Computed values

At the r²SCAN+rVV10 with HSE06 band edges level, Cd_i in ordered Mg0.25Cd0.75Se (space group P-43m, #215) (growth conditions giving the lowest defect formation energy) (remark: further charges may be stable) shows an E_f(q = 0, EF = E_VBM) of 2.67 eV.

According to r²SCAN, Li3U3Sb4 (space group I-43d, #220) (remark: the magnetic order is undecided) has a maximum local moment m_max of 2.73 μB and a spontaneous magnetization of 0.44 T.

According to r²SCAN, Mg3Pd2As2 (space group Pbcm) has a formation enthalpy of -0.6 eV per atom.

According to r²SCAN+rVV10, the Pt(001)–WO2(111) interface (remark: this method failed its lab check) has a work of separation (WoS) of 2.24 J/m2, an interfacial work of adhesion (bounded above by 2γ of the metal) of 2.24 J/m2 and a wetting angle of 96 °.

At the r²SCAN level, Mg3CrAu12 (space group P4/mmm, #123) shows a chromium site moment of 3.92 μB.

At the r²SCAN+rVV10 level, the (001) surface of C7H7KO6S (space group P-1) (ending in 2 O over K, from the bulk band edges) shows a surface ionization energy of 6.4 eV.

According to r²SCAN+rVV10, 1L MoSe2/HfN(100) has an unrelaxed work of adhesion of 1.26 J/m2, an interface distance d of 2.90 Å, a contact work function of 2.29 eV and a sheet-induced vacuum level shift of 2.02 eV.

At the r²SCAN level, Ba2Si5N8(001) (space group Pmn2_1, #31) (terminated by Si over BaN2, from the bulk band edges) shows a surface ionization energy of 3.0 eV.